Formula & Space group & Case & Theory & Remark & Result \\
\hline
monoclinic hafnium dioxide & P2_1/c & tin–tantalum complex (Sn_Hf–Ta_Hf) & HSE06 & some electrons of Sn_Hf–Ta_Hf(-3) may be the host's own & binding energy (isolated defects minus complex) for n-type limit, EF = Ec -0.21 eV \\
monoclinic ZrO2 & P21/c & Ga on Zr's site next to Ti on Zr's site & HSE06 & the host may rearrange around Ga_Zr–Ti_Zr(+2); the host may rearrange around Ga_Zr(+2); the host may rearrange around Ti_Zr(+2); a level of Ga_Zr–Ti_Zr may be missing & binding energy (isolated defects minus complex) for Fermi level at the host's own trapped hole's level 0.09 eV \\
diamond cubic elemental silicon & - & aluminum–zinc complex (Al_Si–Zn_Si) & HSE06 & - & binding energy (isolated defects minus complex) for p-type limit, EF = Ev 1.13 eV; binding energy (isolated defects minus complex) for EF = Ev + Eg/2 0.67 eV; binding energy (isolated defects minus complex) for n-type limit, EF = Ec -0.42 eV; binding energy (isolated defects minus complex) for neutral defects 1.13 eV \\
h-boron nitride & P6_3/mmc & hydrogen–hydrogen complex (H_i–H_i) & r²SCAN & H_i–H_i(+2) is lower with its parts further apart & binding energy (isolated defects minus complex) for H_i^{+1} + H_i^{+1} ⇌ (H_i–H_i)^{+2} -1.03 eV \\